Calculated properties

Calculations on the Cs 3d5/2 photoelectron line of Cs4O4Sn [P2_1/c] with HSE06 yield a binding energy relative to the valence band maximum of 719.04 eV.
With r2SCAN+rVV10, we obtain for MnS2 [R-3m] a lowest ω_opt(Γ) (< 0 if imaginary) of 262.9 cm⁻¹.
With r2SCAN, we obtain for the random-alloy phase of Cu2ZnSn0.125Ge0.875S4 [Pmn2_1] an average volume per atom of 19 Å³/atom.
With r2SCAN + spin-orbit coupling, we obtain for hole-type charge carriers in Mg2O8Sn3 [P6_3mc] (remark: The holes are so heavy that they may hop rather than move in bands, which the calculation assumes) a peak relaxation-time-normalized power factor at 300 K of 13 ×10¹⁰ W/(m K² s), a peak relaxation-time-normalized power factor at 600 K of 14 ×10¹⁰ W/(m K² s) and a peak relaxation-time-normalized power factor at 900 K of 14 ×10¹⁰ W/(m K² s).
With r2SCAN+U, we obtain for FeO4P [Pna2_1] a mean on-site interatomic force constant (IFC) for Fe of 366 N/m, a mean on-site interatomic force constant (IFC) for P of 990 N/m and a mean on-site interatomic force constant (IFC) for O of 357 N/m.
With r2SCANh, we obtain for GaKNa2O3 [Pnma] a theoretical Eg of 4.2 eV.
Calculations on Ba3In2O6 (001) [I4/mmm] on NdN (100) [Fm-3m] with r2SCAN+rVV10 yield a work of separation W_sep of 0.63 J m⁻², a minimum interfacial distance of 2.73 angstrom and an interface dipole (ID) of -0.75 eV.
Calculations on Bi2In2SbSr2 [C2/m] with r2SCAN+rVV10 yield a G of 14.6 GPa, an E of 38.3 GPa, a Poisson's ratio σ of 0.31, a ρ of 6.76 g cm⁻³, a hydrostatic bulk modulus of 32.9 GPa and an elastic anisotropy index Aᵁ of 2.9.
With r2SCAN+SOC, we obtain for Ag2Li7Mg5Ni4 [Cm] (+1% (001) biaxial strain) a density of states N(E) averaged over approximately EF ± 0.4 eV of 0.401 states/eV per atom.
With r2SCAN, we obtain for BaRuOF4 [Pbcm] an electric field gradient Vzz at Ba of -2.03 ×10²¹ V/m², a ηQ(Ba) of 0.99, a magnitude of e²qQ/h at the Ba site of 11.6 MHz, a frequency of the uppermost Ba NQR line of 6.69 MHz, an electric field gradient Vzz at Ru of -10.8 ×10²¹ V/m² and a ηQ(Ru) of 0.35.
Calculations on Au3Pd4V [Fmmm] (-1% (001) biaxial strain) with PBEsol (remark: doubtful) yield an E_strain of 1.872 meV atom⁻¹.
Calculations on Hf2Ir [Fd-3m] with r2SCAN+SOC (remark: doubtful: it includes the strain energy of another functional's geometry) yield a formation energy from the elements of -0.8 eV per atom.
Calculations on BaMgInGe2 [I-4m2] with r2SCAN yield a density of electronic states at εF of 0.34 per eV per atom.
With HSE06, we obtain for Na migration by the interstitial mechanism in La2O3 (hexagonal, charge +1) (remark: this method missed its lab check) a barrier height for (0 0 1) in-plane migration of 1.46 eV.
With r2SCAN with HSE06 band edges, we obtain for C on O's site in Li2O [Pnma] (remark: further charges may be stable) an unpaired-spin count for q = +4 of 0.00, an unpaired-spin count for q = +2 of 2, an unpaired-spin count for q = 0 of 2, an unpaired-spin count for q = -1 of 1 and an unpaired-spin count for q = -2 of 0.00.
Calculations on Cs3Fr2H6Na [Cm] with PBEsol yield a theoretical lowest direct bandgap of 1.804 eV.
Calculations on Cd5S5TeZn [Cm] with PBEsol yield a Voigt–Reuss–Hill shear modulus of 17.70 GPa, a Hill-averaged Young's modulus of 48.23 GPa and a Poisson's ratio (Voigt–Reuss–Hill average) of 0.362.
Calculations on In3Rh2Zr2 [C2/m] with r2SCAN yield an In 5p orbital occupancy per atom of 2.3 and an In 5p-band center vs. EF (occupied states) of -3.22 eV.
Calculations on Ca3Cu2Zn4 [C2/m] with r2SCAN yield a C46 of -1.3 GPa.
With r2SCAN+rVV10, we obtain for BaS2Sr [P4/nmm] an effective mass of electrons in the (001) plane of 0.35 mₑ and an electron effective mass along c of 1.6 mₑ.
Calculations on Sb (0001) [R-3m] on WO3 (001) [P4/nmm] with r2SCAN+rVV10 (remark: this method failed a lab check: work of separation) yield a work of separation W_sep of 0.41 J m⁻².
With r2SCAN shifted to the HSE06 gap, we obtain for NaSSbSe [R3m] a theoretical absorption onset relative to the band gap of 0.49 eV, an optical absorption edge at 10 μm⁻¹ (direct transitions only) of 2.14 eV, a direct optical absorption coefficient α at λ = 589 nm of 9.5 per μm and an ideal solar conversion efficiency of a 0.5 micron thick PV cell without phonon-assisted absorption of 19.4 %.
With r2SCAN+U, we obtain for F4K2Ni [I4/mmm] (for T = 300 K) a size of cubic forces relative to harmonic forces in per cent for classical thermal motion of 25, a percentage of the inverse lifetime of heat-carrying phonons due to four-phonon collisions of 17 and a tunnelling contribution as a percentage of thermal conductivity of 10.
With r2SCAN, we obtain for Sr5Ag2F12 [C2/m] a theoretical minimum vertical gap between the valence and conduction bands of 3.17 eV.